Computed values

formula, space group, theory, convex hull distance ΔE_hull [meV atom⁻¹], cohesive energy [eV per atom], DOS at E_F [per eV per atom], γ_band [mJ/(mol K²)], ρ [g/cm³], formation energy per atom including spin-orbit coupling [eV per atom]
tetragonal TiTaMoGa, "P4mm, #99", r²SCAN, 36, 5.62, 0.36, 3.36, 10.16, -0.343